First-principles data

At the DFT-PBE level, SrPt2 (space group Fd-3m) shows a cell volume (24 atoms) of 489.5 Å³.
According to rev-vdW-DF2, TiMoTe4 (space group P-6m2) has a unit cell volume of 156.4 Å³ and a number of atoms in the cell of 6.
At the DFT-r2SCAN level, YFeCoSi2 (space group P4/nmm) shows a cell volume V of 149.8 Å³ and a number of atoms in the cell of 10.
According to N12, Sn2Ge5C (space group Pm) has a cell volume of 179.2 Å³ and a number of formula units Z of 1.
At the DFT-PBEsol level, BaCdH2O2F2 (space group Pm) shows a unit-cell volume (Z = 1) of 111.7 Å³.
According to EAM (force field), ZrAuAl2 (space group P4/mmm) (remark: doubtful: it relaxed to a cell whose proportions differ from the given one's by over 8%) has a cell volume of 75.77 Å³, a number of atoms in the cell of 4 and a volume per atom of 18.94 Å³.
At the DFT-r2SCAN level, Sr3Fe3O8 (space group Cmmm) shows a cell volume V (28 atoms) of 340.5 Å³ and a volume per atom of 12.16 Å³.
According to DFT-r2SCAN, Sc2InN3 (space group P4/nmm) has a unit cell volume of 1110 Å³ and a number of atoms in the cell of 72.
According to PBE+rVV10L, GaAlN2 (space group P3m1) has a volume of the unit cell of 44.49 Å³, a number of formula units Z of 1 and a volume per atom of 11.12 Å³.
According to DFT-HSE06, MgCdZn4Se2Te4 (space group C222) has a cell volume (Z = 2) of 687.5 Å³.
According to DFT-r2SCAN, TaGe (space group Cmcm) has a unit cell volume (8 atoms) of 133.8 Å³.
At the DFT (LDA) level, Mg2TiSn3O10 (space group Cm) shows a conventional cell volume of 394.5 Å³, a number of formula units Z of 2 and a volume per atom of 12.33 Å³.
According to r2SCAN+rVV10, Y2SnCl2 (space group R-3m) has a unit cell volume (hexagonal axes, Z = 3) of 424.2 Å³.
According to r2SCAN+rVV10, La4TcCl5 (space group C2/m) has a unit cell volume (Z = 2) of 598.4 Å³.
According to DFT (LDA), Hf2S2SeTe (space group Cm) has a volume of the unit cell of 559.4 Å³, a number of formula units Z of 4 and a volume per atom of 23.31 Å³.
At the DFT-r2SCAN level, ordered In0.5Ga0.5S (space group P4/mmm) shows a unit cell volume of 81.03 Å³ and a number of atoms in the cell of 4.
At the PBE+U level, Pb3HfTi2O9 (space group P4/mmm) shows a volume of the conventional unit cell of 198.7 Å³ and a number of atoms in the cell of 15.
At the r2SCAN+D3(BJ) level, Si3GeS4 (space group Cm) shows a unit-cell volume of 360.4 Å³ and a number of formula units Z of 2.
According to DFT-r2SCAN, IrPdGe2 (space group P21/m) has a cell volume of 127.2 Å³, a number of formula units Z of 2 and a volume per atom of 15.90 Å³.
At the vdW-DF-C09 level, Au2Ag (space group Pnma) shows a unit-cell volume of 206.8 Å³ and a number of formula units Z of 4.
At the DFT-PBEsol level, Mg3SnO (space group Pm-3m) shows a volume of the conventional unit cell (5 atoms) of 81.92 Å³ and a volume per atom of 16.38 Å³.
According to DFT-r2SCAN, Mn2NiPt5 (space group Pbam) has a unit cell volume of 230.7 Å³ and a number of atoms in the cell of 16.
According to DFT-PBEsol, Y2O3 (space group P42/mcm) has a conventional cell volume (10 atoms) of 156.1 Å³.
According to DFT-HSE06, SrTi2O5 (space group Pmmn) has a unit cell volume (Z = 2) of 222.9 Å³ and a volume per atom of 13.93 Å³.
According to DFT-r2SCAN, CaPdAg (space group Imma) has a volume of the unit cell (Z = 4) of 241.5 Å³ and a volume per atom of 20.13 Å³.
At the PET-OMat-S (machine-learned potential) level, Sc4Fe (space group I4/m) shows a conventional cell volume (Z = 2) of 210.5 Å³ and a volume per atom of 21.05 Å³.
At the DFT (LDA) level, PdTaNbS6 (space group Cm) shows a unit-cell volume (18 atoms) of 323.9 Å³ and a volume per atom of 17.99 Å³.
At the DFT-PBEsol level, TiCd (space group P4/nmm) shows a unit cell volume of 72.70 Å³, a number of atoms in the cell of 4 and a volume per atom of 18.18 Å³.
According to r2SCAN-L, NbMo (space group Imma) has a volume of the unit cell of 134.9 Å³ and a number of atoms in the cell of 8.
At the r2SCAN+rVV10 level, C15H11Cl2NO2 (space group P-1) shows a cell volume V (62 atoms) of 652.2 Å³ and a volume per atom of 10.52 Å³.
According to DFT-PBEsol, ZrPtCo5Ge6 (space group Cmm2) has a cell volume V of 346.5 Å³ and a number of formula units Z of 2.
At the DFT-r2SCAN level, B2 NiMn shows a cell volume V (2 atoms) of 24.88 Å³.